DFT results

Crystal & Method & Remark & Result \\
\hline
cuprite Cu2O(111) on a palmierite-type Ba3V2O8(0001) substrate & r2SCAN+rVV10 & - & work of separation (WoS) 0.909 J/m²; shortest film–substrate distance 1.90 angstrom; interface dipole barrier 3.29 eV \\
cubic BaNbO3(100) on a tetragonal Pb2ZrTiO6(110) [perovskite (100)] substrate & r2SCAN+rVV10 & this method failed a lab check: work of separation & work of separation (WoS) 2.74 J/m² \\
tetragonal Ga2AsP(112) [zincblende (110)] on a cubic GaSb(110) substrate & r2SCAN+rVV10 & - & work of separation (WoS) 0.701 J/m²; shortest film–substrate distance 2.38 angstrom; interface dipole barrier 0.284 eV \\
foordite SnNb2O6(100) on a tetragonal ZnF2(101) substrate & r2SCAN+rVV10 & - & work of separation (WoS) 0.552 J/m²; shortest film–substrate distance 2.40 angstrom; interface dipole barrier -0.907 eV \\
Rh(111) coating on BaWO4(001) & r2SCAN+rVV10 & this method failed a lab check: a work of adhesion's change between two substrates & interfacial cleavage energy 0.85 J/m²; W_adh (upper limit 2 × metal surface energy) 0.85 J/m²; θc 133 ° \\
cubic LiZn(111) on an orthorhombic Sn2S3(001) substrate & r2SCAN+rVV10 & this method failed a lab check: work of separation & work of separation (WoS) 1.01 J/m² \\
cubic FeCo(110) on a WC-type MoP(0001) substrate & r2SCAN+rVV10 & - & work of separation (WoS) 4.92 J/m²; shortest film–substrate distance 2.42 angstrom; contact potential difference 0.792 eV \\
hexagonal Ti(0001) on a L12 CuAu3(111) substrate & r2SCAN+rVV10 & - & work of separation (WoS) 4.35 J/m²; shortest film–substrate distance 2.76 angstrom; contact potential difference -0.303 eV \\
fcc Ag(111) on a cubic LuNiSb(110) substrate & r2SCAN+rVV10 & this method failed a lab check: work of separation & work of separation (WoS) 1.88 J/m² \\
hexagonal NbAu2(11-20) on a cubic Co2MnSi(110) substrate & r2SCAN+rVV10 & - & work of separation (WoS) 3.99 J/m²; shortest film–substrate distance 2.62 angstrom; contact potential difference 0.404 eV \\
P6/mmm MgB2(10-11) on Imma Zn2SnO4(100) [spinel (110)] & r2SCAN+rVV10 & this method failed a lab check: work of separation & work of separation (WoS) 2.80 J/m² \\
Pnma Ca2Ge(100) on P-3m1 ZrSe2(0001) & r2SCAN+rVV10 & - & work of separation (WoS) 1.07 J/m²; shortest film–substrate distance 2.85 angstrom \\